Computed values

tetragonal TaHfCN (No. 123)
functional: DFT (PBEsol)
unit cell volume: 44.72 Å³
number of atoms in the cell: 4

hexagonal caesium carbonate (No. 193)
functional: DFT (PBEsol)
unit cell volume: 238.9 Å³
number of atoms in the cell: 12
volume per atom: 19.91 Å³

tetragonal TiAu$_2$ intermetallic (No. 139)
functional: DFT (PBE)
unit cell volume: 103.6 Å³
number of atoms in the cell: 6

Ga3Al2N4P (R3m)
functional: DFT (PBEsol)
unit cell volume (hexagonal axes, 30 atoms): 374.1 Å³

MnRhZn6 (Fm-3m)
functional: DFT (PBEsol)
unit cell volume: 422.7 Å³
number of atoms in the cell: 32

cubic PdAg intermetallic (No. 227)
functional: DFT (PBEsol)
unit cell volume: 494.8 Å³
number of formula units Z: 16

tetragonal Cd$_2$AgBO$_4$ (No. 121)
functional: HSE06 hybrid DFT
unit cell volume (Z = 2): 199.5 Å³

orthorhombic NaLaSrSTe$_2$ (No. 63)
functional: DFT (PBEsol)
unit cell volume (24 atoms): 714.9 Å³

Cd4SnSe2Te3 (Imm2)
functional: DFT (PBEsol)
unit cell volume (Z = 2): 516.8 Å³

rhombohedral BaPbH$_6$ (barium lead hydride) (No. 166)
functional: WC
unit cell volume (hexagonal axes): 313.7 Å³
number of formula units Z: 3

hexagonal Sc$_3$GaN$_4$ (scandium gallium nitride) (No. 187)
functional: SevenNet-l3i5 (machine-learned potential)
unit cell volume: 104.2 Å³
number of atoms in the cell: 8

cubic perovskite calcium titanium oxide
functional: r2SCAN meta-GGA
unit cell volume: 57.44 Å³
number of formula units Z: 1

hexagonal Tb$_2$Fe$_{12}$P$_7$ (terbium iron phosphide) (No. 174)
functional: DFT (PBE)
unit cell volume (21 atoms): 253.5 Å³
volume per atom: 12.07 Å³

hexagonal CsRbY$_2$O$_4$ (cesium rubidium yttrium oxide) (No. 187)
functional: r2SCAN meta-GGA
unit cell volume (8 atoms): 142.1 Å³
volume per atom: 17.76 Å³

trigonal Sn$_3$Si$_3$CGe$_5$ (No. 156)
functional: DFT-LDA
unit cell volume (12 atoms): 265.0 Å³

BaCu2S2 (I4/mmm)
functional: RPBE
unit cell volume: 203.8 Å³
number of atoms in the cell: 10

trigonal Al$_2$In$_3$BSb$_6$ (No. 156)
functional: r2SCAN meta-GGA
unit cell volume (Z = 1): 365.8 Å³
volume per atom: 30.49 Å³

trigonal Ti$_3$Mo$_3$Al$_2$C$_4$ (titanium molybdenum aluminum carbide) (No. 164)
functional: DFT (PBEsol)
unit cell volume: 144.9 Å³
number of atoms in the cell: 12

tetragonal RbScF$_4$ (rubidium scandium fluoride) (No. 127)
functional: PET-MAD-S 1.6 (machine-learned potential)
unit cell volume: 202.6 Å³
number of formula units Z: 2
volume per atom: 16.88 Å³

rhombohedral TiWN$_2$ (titanium tungsten nitride) (No. 166)
functional: r2SCAN meta-GGA
unit cell volume (hexagonal axes, 12 atoms): 117.1 Å³

Sn7Ge9 (P3m1)
functional: HSE06 hybrid DFT
unit cell volume (16 atoms): 449.4 Å³
volume per atom: 28.09 Å³

monoclinic C$_5$Si$_3$ (No. 8)
functional: PET-OMAD-S (machine-learned potential)
unit cell volume: 146.6 Å³
number of formula units Z: 2

YCuGe (P-6m2)
functional: rVV10
unit cell volume (3 atoms): 58.88 Å³
volume per atom: 19.63 Å³

orthorhombic barium chloride (No. 62)
functional: CHGNet 0.3.0 (machine-learned potential)
unit cell volume: 365.2 Å³
number of atoms in the cell: 12

NbSn (P213)
functional: DFT (PBEsol)
unit cell volume: 157.8 Å³
number of formula units Z: 4

trigonal Al$_2$K$_2$Sb$_2$O$_7$ (No. 164)
functional: r2SCAN meta-GGA
unit cell volume: 222.7 Å³
number of atoms in the cell: 13
volume per atom: 17.13 Å³

monoclinic TlIn$_3$S$_5$ (thallium indium sulfide) (No. 12)
functional: r2SCAN meta-GGA
unit cell volume (Z = 4): 875.5 Å³
volume per atom: 24.32 Å³

Zr3BeC3 (R3m)
functional: DFT (PBE)
unit cell volume (hexagonal axes, Z = 3): 251.6 Å³

tetragonal Mg$_4$In$_{10}$Ga intermetallic (No. 87)
functional: r2SCAN meta-GGA
unit cell volume (Z = 2): 786.6 Å³
volume per atom: 26.22 Å³

monoclinic In$_5$NP$_2$As$_2$ (No. 8)
functional: DFT (PBEsol)
unit cell volume: 480.3 Å³
number of formula units Z: 2

tetragonal VBi$_2$SbO$_8$ (No. 82)
functional: DFT (PBEsol)
unit cell volume: 314.5 Å³
number of atoms in the cell: 24

hexagonal SrTl$_2$ intermetallic (No. 194)
functional: DFT (PBEsol)
unit cell volume: 183.0 Å³
number of atoms in the cell: 6
volume per atom: 30.49 Å³